DFT results

Formula  Symmetry  Method  Lowest Γ-point phonon frequency excluding acoustic modes (imaginary reported as negative) [cm⁻¹]  ε_∞ (isotropic average)  Directionally averaged long-wavelength refractive index  Optical anisotropy Δn (n_e − n_o)
tetragonal BeLi2Cl4  I-42m  r2SCAN meta-GGA  76.11  2.441  1.562  0.007